r²SCAN+rVV10 with HSE06 band edges run on InOBr on SnS2 (remark: this method failed a lab check: barrier for holes) finished: valence-band edge of SnS2 above that of InOBr = 0.575 eV